First-principles data

At the SevenNet-0 (machine-learned potential) level, Sr2CaNi3Si6 [C2/m] shows a cell volume V of 445.9 Å³ and a number of formula units Z of 2. At the GGA-PBEsol level, Zr4CoNi3Bi4 [P-43m] shows a cell volume V of 236.1 Å³ and a number of formula units Z of 1. At the r²SCAN+rVV10 level, SrZnOS [P63mc] shows a cell volume V (8 atoms) of 151.4 Å³. According to r²SCAN, Pd8AuSn6 [R-3] has a cell volume V (hexagonal axes, Z = 3) of 868.9 Å³. According to rVV10, UAs2 [P4/nmm] has a cell volume V (Z = 2) of 132.9 Å³ and a volume per atom of 22.15 Å³. At the r²SCAN+rVV10 level, FeAt2 [Ibam] shows a cell volume V of 457.2 Å³, a number of atoms in the cell of 12 and a volume per atom of 38.10 Å³. According to rev-vdW-DF2, BaTiP2 [R-3m] has a cell volume V (hexagonal axes) of 274.4 Å³, a number of atoms in the cell of 12 and a volume per atom of 22.86 Å³. According to r²SCAN, Cu4TiS4 [I-42m] has a cell volume V (18 atoms) of 309.2 Å³. According to WC, SrHfO3 [Imma] has a cell volume V (Z = 4) of 270.1 Å³. At the PET-MAD-S 1.6 (machine-learned potential) level, chalcopyrite ZnSiN2 shows a cell volume V (16 atoms) of 163.7 Å³ and a volume per atom of 10.23 Å³. At the SevenNet-0 (machine-learned potential) level, Ti2Rh4SiGe [Cmmm] shows a cell volume V of 228.1 Å³ and a number of atoms in the cell of 16. According to GGA-PBEsol, TaPd [P4/nmm] has a cell volume V (Z = 2) of 64.44 Å³. According to PBE0, zinc-blende GaAs [F-43m] has a cell volume V of 182.9 Å³ and a number of atoms in the cell of 8. According to PET-OMat-S (machine-learned potential), Ba2Au [Amm2] has a cell volume V of 274.3 Å³, a number of formula units Z of 2 and a volume per atom of 45.71 Å³. At the PBEsol+D3 level, CCl4 [Fdd2] shows a cell volume V (40 atoms) of 1003 Å³ and a volume per atom of 25.08 Å³. According to r²SCAN-L, Ag2Li2TiS4 [I-42m] has a cell volume V of 379.8 Å³, a number of formula units Z of 2 and a volume per atom of 21.10 Å³. According to SevenNet-l3i5 (machine-learned potential), B2 NiMn [Pm-3m] has a cell volume V of 24.83 Å³ and a number of formula units Z of 1. At the r²SCAN level, Mn2Al9 [Amm2] shows a cell volume V (44 atoms) of 654.3 Å³. According to r²SCAN, Sc2Rh3Au3 [Pmmm] has a cell volume V (8 atoms) of 128.7 Å³. According to GGA-PBEsol, Hg6SSe5 [P3m1] has a cell volume V (12 atoms) of 339.2 Å³ and a volume per atom of 28.27 Å³. According to optB88-vdW, Zr2SSeTe2 [P3m1] has a cell volume V (6 atoms) of 167.1 Å³. At the MS-PBEl level, BaAg2Sn3 [P6/mmm] shows a cell volume V of 161.4 Å³, a number of formula units Z of 1 and a volume per atom of 26.90 Å³. At the r²SCAN level, AgZn2AlSe3S [Cm] shows a cell volume V of 364.6 Å³, a number of atoms in the cell of 16 and a volume per atom of 22.78 Å³. According to r²SCAN+rVV10, Mo32TeS63 [P3m1] has a cell volume V (Z = 1) of 1750 Å³ and a volume per atom of 18.23 Å³. According to LDA, Ga2B2P3Sb [R3m] has a cell volume V (hexagonal axes) of 408.5 Å³ and a number of atoms in the cell of 24. According to r²SCAN, Mo3SBr3 [R-3] has a cell volume V (hexagonal axes, 42 atoms) of 1063 Å³. At the MACE-MPA-0 (machine-learned potential) level, TiWCo4 [P-6m2] shows a cell volume V of 147.3 Å³ and a number of atoms in the cell of 12. At the r²SCAN+rVV10 level, Ag32Sn7MoSe32 [Cm] shows a cell volume V of 3479 Å³ and a number of atoms in the cell of 144. At the r²SCAN+rVV10 level, WSe6ICl6 [P-1] shows a cell volume V of 386.8 Å³, a number of formula units Z of 1 and a volume per atom of 27.63 Å³. According to r²SCAN+U, AlVF6 [R-3] has a cell volume V (hexagonal axes, 24 atoms) of 278.6 Å³ and a volume per atom of 11.61 Å³. According to rMS-RPBEl, Ba3AlO [Pm-3m] has a cell volume V (Z = 1) of 167.8 Å³. At the GGA-PBEsol level, V2Ru2Ga [Cmcm] shows a cell volume V of 263.1 Å³ and a number of atoms in the cell of 20.